crystal; space group; method; calculated smallest direct gap [eV]
C7H8N4O; P2_1, #4; DSH; 6.580
Cu2ZnBr2I2; P1; RS-DDH; 3.318